Computed values

- Sr$_2$FeF$_6$ (space group P2$_1$/c): r2SCAN+U total magnetic moment 4.00 μB per formula unit
- Mg$_2$RhIn$_2$ (space group I4/mmm): r2SCAN total magnetic moment 0.00 μB per formula unit
- Zr7N6 (space group R-3): r2SCAN total magnetic moment 0.00 μB per formula unit
- AlIrCl$_6$ (space group R3): r2SCAN+rVV10 total magnetic moment 0.00 μB per formula unit
- PdZn$_3$ (space group I4/mmm): r2SCAN total magnetic moment 0.00 μB per formula unit
- Cs$_2$AuCdAlSiP$_4$ (space group P2): r2SCANh total magnetic moment 0.00 μB per formula unit
- ZnIn$_2$SnP$_4$ (space group I-42m): r2SCAN+rVV10 total magnetic moment 0.00 μB per formula unit
- ZrTe$_2$Br$_5$ (space group C2/m): r2SCAN+D4 total magnetic moment 0.00 μB per formula unit
- Hf$_5$O$_2$ (space group C2/c): r2SCAN total magnetic moment 0.00 μB per formula unit
- Pb$_8$HfTi$_{15}$O$_{48}$ (space group Cm): B3LYP total magnetic moment 0.00 μB per formula unit
- SrBPO5 (space group P3121): r2SCAN total magnetic moment 0.00 μB per formula unit
- Sc$_8$ZrSi$_2$N$_6$ (space group R-3): r2SCAN total magnetic moment 0.00 μB per formula unit
- WHfMoO6 (space group P312): HISS (remark: another spin order may be lower) total magnetic moment 2.00 μB per formula unit
- rock-salt lanthanum monoantimonide: r2SCAN total magnetic moment 0.00 μB per formula unit
- tin dibromide (space group Fm-3m): vdW-DF-cx total magnetic moment 0.00 μB per formula unit
- Hg8Cd7PdO16 (space group P-1): HSE06 total magnetic moment 0.00 μB per formula unit